crystal & space group & functional & result \\
\hline
Cu3N & Pm-3m & BEEF-vdW & volume of the unit cell 57.60 Å³; number of formula units Z 1 \\
trigonal zirconium titanium indium carbide (Zr$_{3}$TiIn$_{2}$C$_{2}$) & P3m1 & PET-MAD-S 1.6 (machine-learned potential) & volume of the unit cell 140.8 Å³; number of atoms in the cell 8; volume per atom 17.59 Å³ \\
MnFeCo3Ni3 & Pmm2 & PET-OMat-S (machine-learned potential) & volume of the unit cell (8 atoms) 88.79 Å³; volume per atom 11.10 Å³ \\
ilmenite NaSbO$_{3}$ & R-3 & rev-vdW-DF2 & volume of the unit cell (hexagonal axes, Z = 6) 397.8 Å³ \\
triclinic Zr$_{2}$Te$_{4}$O$_{11}$Cl$_{2}$ & P-1 & r²SCAN+rVV10 & volume of the unit cell (Z = 2) 638.0 Å³ \\
triclinic Be$_{2}$Br$_{3}$Cl & P1 & r²SCAN+D3(BJ) & volume of the unit cell 153.2 Å³; number of formula units Z 1 \\
monoclinic Ca-Ir-Rh-Ag compound Ca$_{2}$IrRhAg & Cm & SCAN+rVV10 & volume of the unit cell 207.4 Å³; number of formula units Z 2 \\
tetragonal Fe-Co-Pt-Mn compound Fe$_{5}$CoPtMn & P4/mmm & SevenNet-0 (machine-learned potential) & volume of the unit cell 98.08 Å³; number of atoms in the cell 8 \\
monoclinic Ta-Ti compound Ta$_{2}$Ti$_{5}$ & C2/m & mBEEF & volume of the unit cell 238.4 Å³; number of formula units Z 2 \\
cubic Hf-Pd-Cu compound HfPdCu$_{4}$ & F-43m & HSE06 & volume of the unit cell (Z = 4) 326.3 Å³; volume per atom 13.60 Å³ \\
cubic Nb-Mn-Co-Al compound NbMnCoAl & F-43m & WC & volume of the unit cell 205.8 Å³; number of formula units Z 4 \\
orthorhombic zinc beryllium chloride (ZnBe$_{2}$Cl$_{6}$) & Ibam & r²SCAN+rVV10 & volume of the unit cell (36 atoms) 833.0 Å³ \\
tetragonal beryllium copper tin telluride (BeCu$_{2}$SnTe$_{4}$) & I-42m & r²SCAN & volume of the unit cell (16 atoms) 432.4 Å³ \\
monoclinic rubidium potassium rhodium oxide (Rb$_{2}$K$_{2}$RhO$_{4}$) & C2/m & r²SCAN & volume of the unit cell 359.8 Å³; number of atoms in the cell 18 \\
SrIrIn4 & Pmma & vdW-DF2 & volume of the unit cell (Z = 2) 331.1 Å³ \\
rhombohedral ZrNbCN & R3m & PET-OMAD-S (machine-learned potential) & volume of the unit cell (hexagonal axes) 137.6 Å³; number of atoms in the cell 12; volume per atom 11.46 Å³ \\
monoclinic titanium hafnium niobium oxide (TiHf$_{2}$NbO$_{8}$) & C2/m & PBE & volume of the unit cell (Z = 2) 290.4 Å³; volume per atom 12.10 Å³ \\
As3Se2 & R-3m & vdW-DF-cx & volume of the unit cell (hexagonal axes) 312.6 Å³; number of formula units Z 3 \\
Al2PSb & P3m1 & LDA & volume of the unit cell 95.76 Å³; number of atoms in the cell 4 \\
chlorargyrite (AgCl) & - & PBE+D3 & volume of the unit cell (8 atoms) 168.8 Å³ \\
hexagonal molybdenum bromide (MoBr$_{3}$) & P6$_{3}$/mcm & r²SCAN+U+rVV10 & volume of the unit cell 239.1 Å³; number of atoms in the cell 8; volume per atom 29.89 Å³ \\
monoclinic Fe$_{2}$Sr$_{2}$As$_{2}$N & C2/m & r²SCAN & volume of the unit cell 277.2 Å³; number of atoms in the cell 14; volume per atom 19.80 Å³ \\
rhombohedral Bi$_{3}$SbTe$_{6}$ & R3m & rev-vdW-DF2 & volume of the unit cell (hexagonal axes) 1027 Å³; number of atoms in the cell 30 \\
C4H12N2O8SeU & C2/m & r²SCAN+rVV10 & volume of the unit cell 1184 Å³; number of atoms in the cell 112; volume per atom 10.57 Å³ \\